First-principles data

When As2Se3 (space group P21/m) is calculated with r2SCAN+rVV10, the mh at 23° to the (100) plane normal is 0.26 m_e, the hole effective mass along the b axis is 0.80 m_e and the hole effective mass at 6° from [10−1] is 1.1 m_e. When Hf3CN2 (space group C2/m) is calculated with DFT (r2SCAN), the D(E) averaged from about 0.4 eV below to about 0.4 eV above EF is 0.250 states/eV per atom and the relative energy vs. the C2/m ordering with 50% heteroatomic pairs is 8.787 meV per atom. We ran r2SCAN with HSE06 band edges on a Sc self-interstitial (Sc_i) in scandium niobium oxide (Sc11Nb3O24) (space group P1) (remark: further charges may be stable) and found that its zero-phonon line for hole capture in charge state +2 is 3.68 eV, its reorganisation energy λ for hole capture by a centre of charge +2 is 0.78 eV, its average phonon energy for hole capture in charge state +2 is 77 meV, its S (Huang–Rhys, lower bound) for h⁺ capture at q = +2 is 10.2 and its emission peak energy for radiative hole capture in charge state +2 is 2.90 eV. We ran TASK on Cs2Li2MgZnS4 (space group C222) (remark: doubtful) and found that its directionally averaged hole effective mass (harmonic mean) is 2.046 m_e. We ran HSE06 + spin-orbit coupling on strontium platinum arsenide (SrPt4As6) (space group C2/c) and found that its σ/τ at zero doping and T = 300 K is 0.00016 ×10¹⁸ per Ω m s, its σ/τ at zero doping and T = 600 K is 0.057 ×10¹⁸ per Ω m s and its σ/τ at zero doping and T = 900 K is 0.53 ×10¹⁸ per Ω m s. We ran DFT (r2SCAN) on gadolinium-155 Mössbauer spectra of gadolinium ruthenium boride (Gd2RuB6) (space group Pbam) and found that its average Mössbauer isomer shift (IS) referenced to a source in a matrix of SmPd3 is 0.42 mm/s. When Sc5RuIr4 intermetallic (space group P4/mmm) is calculated with DFT (r2SCAN), the density of states at the Fermi energy is 0.20 per eV per atom. When Zr5O2 (space group C2/c) is calculated with DFT (r2SCAN), the compression modulus is 151 GPa. When rubidium erbium zinc telluride (RbErZnTe3) (space group Cmcm) is calculated with r2SCAN+rVV10, the rms displacement of Zn along the a axis at 298 K is 0.126 Å, the RMS atomic displacement (Zn, b axis, 298 K) is 0.145 Å, the rms vibrational amplitude of zinc in the c direction at 298 K is 0.118 Å, the rms displacement of Te along the a axis at 298 K is 0.108 Å, the RMS atomic displacement (Te, b axis, 298 K) is 0.122 Å and the rms vibrational amplitude of tellurium in the c direction at 298 K is 0.114 Å. When BaAgSn2 intermetallic (space group Cmcm) is calculated with DFT (r2SCAN), the average QTAIM atomic volume of Ba is 29.0 Å3, the average QTAIM atomic volume of Ag is 24.8 Å3 and the average QTAIM atomic volume of Sn is 32.8 Å3. We ran r2SCAN+D3(BJ) on InAl4Sb3As2 (space group I-4m2) and found that its theoretical direct gap Eg,dir is 1.380 eV. We ran DFT (r2SCAN) on Mg8B5N10I (space group Imma) and found that its mean net atomic charge of Mg from Bader analysis is 1.72 e, its mean net atomic charge of B from Bader analysis is 2.20 e, its mean net atomic charge of N from Bader analysis is -2.39 e and its mean net atomic charge of I from Bader analysis is -0.84 e. We ran r2SCAN+rVV10 and PBEsol+U on strontium calcium manganese telluride (SrCaMnTe3) (space group Cmcm) and found that its highest infrared-active longitudinal optical mode frequency is 226 1/cm. We ran DFT (r2SCAN) on In3Sn intermetallic (space group C2/m) and found that its DOS at the Fermi level (SOC included) is 0.46 per eV per atom. We ran DFT (r2SCAN) on barium silicide (Ba2Si) (space group Fm-3m) and found that its root-mean-square displacement of Ba along one axis at 298 K is 0.139 Å and its root-mean-square displacement of Si along one axis at 298 K is 0.129 Å. When N on O's site next to Y on Hf's site in monoclinic HfO2 (space group P21/c) is calculated with DFT (r2SCAN), the metastable (0/-) charge transition level above the VBM is 1.11 eV and the metastable (-/2-) charge transition level above the VBM is 1.31 eV. We ran hybrid DFT (HSE06) on lithium chromium molybdenum oxide (Li4CrMoO6) (space group C2) and found that its theoretical electronic band gap is 2.0 eV. We ran hybrid DFT (HSE06) on Cu2IrCl8 (space group P-1) and found that its theoretical electronic band gap is 0.8 eV. When erbium cobalt germanide (Er3Co2Ge4) (space group C2/m) is calculated with DFT (r2SCAN) (remark: 4f moments left out), the maximum local magnetic moment is 1.13 Bohr magnetons, the magnetization is 0.00 T, the magnitude of the spin polarisation P at the Fermi energy is 0.00 % and the lowest energy among non-FM spin configurations, referenced to FM is -15 meV per magnetic atom. When nickel scandium niobium oxide (NiSc5Nb6O24) (space group P2/c) is calculated with DFT (r2SCAN), the magnetic moment per atom is 0.0 Bohr magnetons per atom. When Heusler Ni2MnSn (111) (half a plane of Mn termination above Ni) is calculated with DFT (r2SCAN), the local moment on the manganese atoms nearest the surface is 4.01 Bohr magnetons. We ran DFT (r2SCAN) on rubidium silver ruthenium fluoride (RbAgRuF6) (space group P312) and found that its magnetization is 0.14 T. When potassium actinium neptunium oxide (K3Ac3NpO8) (space group R-3m) is calculated with DFT (r2SCAN), the electron effective mass is 3.40 m_e. We ran r2SCAN+rVV10 on In2GeTe6 (space group C2/c) and found that its mean net atomic charge of In from Bader analysis is 0.80 e, its mean net atomic charge of Ge from Bader analysis is 0.45 e and its mean net atomic charge of Te from Bader analysis is -0.34 e.